[HSE06] Al4Ti8C3N (P2/m, no. 10), neutral aluminum-site vacancy (site 2 of 2), 32-atom cell: density of states within about 0.4 eV of the Fermi energy = 0.376 states/eV per atom
[PBEsol] Hf2TiAg (P4/mmm): atomic volume = 18.9 Å³/atom
[r2SCAN] Zn3TeS2 (Cc, no. 9): atomic volume = 22.3 Å³/atom
[r2SCAN+U] Ni2CaO4 (P2/c, no. 13): max. phonon frequency = 673 cm^-1, maximum ωLO(Γ) = 673 cm^-1, mean vibrational frequency = 374 cm^-1, ΘD from the first moment of the phonon DOS = 717 K, largest gap in the phonon spectrum = 0 cm^-1, E_ZPE = 69.6 meV atom⁻¹